DFT results

[DFT-HSE06] W₂VZrN₂ (space group Amm2): unit cell volume (Z = 2) = 150.3 Å³
[r2SCAN+U] rutile-type ZrO₂ (space group P4₂/mnm): unit cell volume (6 atoms) = 77.16 Å³
[DFT-r2SCAN] HgCeRbO₃ (space group Pmmn): unit cell volume (Z = 12) = 1370 Å³
[DFT-r2SCAN] SnW3O9 (space group P6/mmm): unit cell volume (Z = 1) = 179.8 Å³
[DFT-r2SCAN] RbLiOsO4 (space group I-4): unit cell volume = 266.7 Å³, number of formula units Z = 2, volume per atom = 19.05 Å³
[DFT-r2SCAN] MgZn4SeTe4 (space group R3m): unit cell volume (hexagonal axes) = 850.6 Å³, number of formula units Z = 3, volume per atom = 28.35 Å³
[DFT-PBEsol] SnGe₃O₈ (space group P2): unit cell volume = 118.8 Å³, number of formula units Z = 1
[PET-OMat-S (machine-learned potential)] Mg₂EuSi₂ (space group Fmmm): unit cell volume (20 atoms) = 433.3 Å³
[DFT-r2SCAN] In₂Te₃ (space group Imm2): unit cell volume = 373.6 Å³, number of formula units Z = 2, volume per atom = 37.36 Å³
[AM05] CuAu-ordered Ga₂SbAs: unit cell volume (4 atoms) = 102.8 Å³
[DFT-r2SCAN] GaCo₂Y₃ (space group P4/mmm): unit cell volume (Z = 1) = 125.0 Å³
[DFT-r2SCAN] Au₆PdTi (space group C2/m): unit cell volume = 270.1 Å³, number of formula units Z = 2
[DFT-HSE06] ZnNiCo₂Lu₄ (space group R3̄m): unit cell volume (hexagonal axes, Z = 3) = 439.7 Å³
[r2SCAN+SOC] AlCs₂H₅ (space group P4/mmm): unit cell volume (8 atoms) = 159.2 Å³, volume per atom = 19.90 Å³
[DFT-HSE06] TlRhNbLi (space group F4̄3m): unit cell volume (Z = 4) = 253.1 Å³
[r2SCAN0+SOC] Ge₂N₂O (space group Cmc2₁): unit cell volume (20 atoms) = 272.7 Å³
[DFT-r2SCAN] Pt₇Ti₆Ge₇ (space group R3): unit cell volume (hexagonal axes) = 1091 Å³, number of atoms in the cell = 60
[DFT-r2SCAN] RhBaF₆ (space group R3̄m): unit cell volume (hexagonal axes, Z = 3) = 345.8 Å³
[DFT-r2SCAN] chalcopyrite SnCdP₂: unit cell volume (Z = 4) = 408.2 Å³
[DFT-r2SCAN] LaRuSiN (space group P4/nmm): unit cell volume (8 atoms) = 133.0 Å³
[DFT-PBEsol] TiNb (space group P4/nmm): unit cell volume = 68.07 Å³, number of atoms in the cell = 4
[DFT (LDA)] Al₄PAsSb₂ (space group Cm): unit cell volume = 393.8 Å³, number of formula units Z = 2, volume per atom = 24.61 Å³
[r2SCAN+rVV10] Al₄CuPd₂ (space group R3̄m): unit cell volume (hexagonal axes) = 314.2 Å³, number of atoms in the cell = 21, volume per atom = 14.96 Å³
[DFT-r2SCAN] In₅CrY (space group P4/mmm): unit cell volume (Z = 1) = 167.3 Å³, volume per atom = 23.90 Å³
[r2SCAN+U] CdMn2O3 (space group Imm2): unit cell volume (12 atoms) = 170.8 Å³
[DFT-r2SCAN] NpLa₂TlO₈ (space group P2/m): unit cell volume (12 atoms) = 177.5 Å³
[DFT-PBEsol] ZnCdTe₂ (space group R3m): unit cell volume (hexagonal axes) = 372.7 Å³, number of atoms in the cell = 12, volume per atom = 31.06 Å³
[SevenNet-l3i5 (machine-learned potential)] CuSc₂S₂Te₂O₁₄ (space group P1̄): unit cell volume = 288.5 Å³, number of formula units Z = 1
[DFT-PBE] WRbO₃ (space group Pm3̄m): unit cell volume (5 atoms) = 63.60 Å³
[DFT-PBE] TaLiN₂ (space group R3̄m): unit cell volume (hexagonal axes, 12 atoms) = 126.7 Å³
[DFT-r2SCAN] Mn2Os3Si (space group Immm): unit cell volume (24 atoms) = 313.9 Å³
[PBE+D3(BJ)] AsAl2B3N6 (space group Amm2): unit cell volume = 263.5 Å³, number of atoms in the cell = 24, volume per atom = 10.98 Å³